[r2SCAN] Ta3Be2B4 (C2/m, No. 12): theoretical Eg = 0.00 eV
[HSE06] GeS (Ama2, No. 40): theoretical Eg = 0.82 eV; vs expt.: GeS (orthorhombic, Pnma): band gap 1.8 eV
[PBEsol] SiGe3C4 (Pm, No. 6): theoretical Eg = 0.00 eV
[HSE06] MnRhCoSi (F-43m, No. 216), -3% biaxial strain in the (001) plane, other dimensions held: theoretical Eg = 0.00 eV
[HSE06] Ca3SnI2 (Immm, No. 71): theoretical Eg = 0.53 eV
[HSE06] Hf2TeSe (P-6m2, No. 187): theoretical Eg = 0.00 eV
[HSE06] SrBe4ZrO7 (P6_3mc, No. 186): theoretical Eg = 6.54 eV
[HSE06] Cs3PSe4 (Pnma): theoretical Eg = 2.95 eV